First-principles data

compound & symmetry & functional & saturation magnetisation μ_0M_s [T] & DOS spin polarization at E$_F$ [%] \\
\hline
NbRuRhGa & F-43m & DFT-r2SCAN & 0.18 & 57 \\